At the DFT-PBEsol level, Nb1 Si1 V1 [P3m1] shows a lowest optical phonon at the zone centre (negative if imaginary) of 169.3 cm⁻¹.